DFT results

Formula  Symmetry  Functional  Remark  Result
NaK2AgO2  I4/mmm  PET-OMat-S (machine-learned potential)  -  unit cell volume 266.2 Å³; number of atoms in the cell 12
Ti2CSn  C2/m  HSE12s  -  volume of the conventional unit cell 118.3 Å³; number of atoms in the cell 8
LiCdO2  R-3m  DFT (PBEsol)  -  conventional cell volume (hexagonal axes) 128.9 Å³; number of formula units Z 3
Rb4KH5  Immm  r²SCAN+rVV10  -  cell volume 509.6 Å³; number of formula units Z 2; volume per atom 25.48 Å³
BaYb2O4  Pnma  DFT (r2SCAN)  -  conventional cell volume 419.2 Å³; number of formula units Z 4; volume per atom 14.97 Å³
BaAgPO4  P-421m  DFT (PBEsol)  -  cell volume V 252.0 Å³; number of atoms in the cell 14
CaPbO2  Pmma  DFT (PBEsol)  -  cell volume 127.2 Å³; number of formula units Z 2; volume per atom 15.90 Å³
NaGa4  I4/mmm  PET-OMat-S (machine-learned potential)  -  unit cell volume 207.8 Å³; number of atoms in the cell 10; volume per atom 20.78 Å³
Cu2ZnB2S5  Cm  hybrid DFT (HSE06)  -  cell volume 305.8 Å³; number of atoms in the cell 20
Ta5N6  P63/mcm  DFT (PBE)  -  conventional cell volume 246.4 Å³; number of atoms in the cell 22
Sc2Fe4SiGeC2  Amm2  hybrid DFT (HSE06)  -  volume of the conventional unit cell 240.6 Å³; number of formula units Z 2
strontium titanate (SrTiO3)  R-3c  HISS  doubtful  conventional cell volume (hexagonal axes, 30 atoms) 350.0 Å³; volume per atom 11.67 Å³
C3H9F5OSiTe  P21/c  r²SCAN+rVV10  -  unit-cell volume (80 atoms) 868.8 Å³; volume per atom 10.86 Å³
Ta3W2Ni  P4/mmm  DFT (r2SCAN)  -  conventional cell volume 96.24 Å³; number of formula units Z 1
Li4Al5O8  R3m  DFT (r2SCAN)  -  unit cell volume (hexagonal axes, Z = 3) 449.3 Å³
Y3Ni6Al2  Im-3m  DFT (r2SCAN)  -  cell volume V 700.5 Å³; number of atoms in the cell 44
NaNbSe2  P63/mmc  hybrid DFT (HSE06)  -  unit cell volume (8 atoms) 161.3 Å³
LuCuC  P42/mmc  DFT (r2SCAN)  -  unit-cell volume (6 atoms) 88.60 Å³
AgF  P63/mmc  MS-B86bl  -  cell volume V 60.01 Å³; number of formula units Z 2; volume per atom 15.00 Å³
Sn2SbSe2I3  C2/m  r²SCAN+rVV10  -  volume of the conventional unit cell 1078 Å³; number of formula units Z 4
LaTlSe2  P63/mmc  DFT (PBEsol)  -  unit cell volume (8 atoms) 246.8 Å³
ScYAsSb  R3m  DFT (r2SCAN)  -  conventional cell volume (hexagonal axes, 12 atoms) 299.9 Å³
Mg5S4Te  I-4  DFT (LDA)  -  cell volume 483.4 Å³; number of atoms in the cell 20
HfAu2Zn  Fm-3m  HISS  -  cell volume V 280.4 Å³; number of formula units Z 4; volume per atom 17.52 Å³